Simulation summary

We ran DFT-r2SCAN on Bi8Sc7Ir(BO3)16 (space group R-3) and found that its unit cell volume (hexagonal axes) is 2726 Å³ and its number of formula units Z is 3.
We ran DFT-PBE on SrCaAl2O6 (space group P4/mmm) and found that its cell volume is 109.5 Å³ and its number of atoms in the cell is 10.
We ran r²SCAN+rVV10 on orthorhombic RbCdBr3 (rubidium cadmium bromide) (space group Pnma, #62) and found that its cell volume is 615.0 Å³ and its number of atoms in the cell is 20.
When triclinic NaAgHgGeSSe3 (space group P1, #1) is calculated with DFT-HSE06, the cell volume V is 214.5 Å³ and the number of formula units Z is 1.
When Zn4Cr3Sb(P2O7)4 (space group P1) is calculated with r²SCAN+U, the volume of the conventional unit cell is 504.2 Å³ and the number of formula units Z is 1.
When rhombohedral CaHgI2 (calcium mercury iodide) (space group R-3m, #166) is calculated with DFT-PBEsol (remark: doubtful: it relaxed to a cell whose proportions differ from the given one's by over 8%), the cell volume (hexagonal axes, Z = 3) is 480.4 Å³ and the volume per atom is 40.04 Å³.
We ran PBE+D3(BJ) on Bi2Te3-type In2Te3 and found that its unit cell volume (hexagonal axes) is 445.1 Å³, its number of formula units Z is 3 and its volume per atom is 29.68 Å³.
When tetragonal SrCaZr2O6 (strontium calcium zirconium oxide) (space group I-42m, #121) is calculated with DFT-PBEsol, the cell volume (20 atoms) is 265.6 Å³.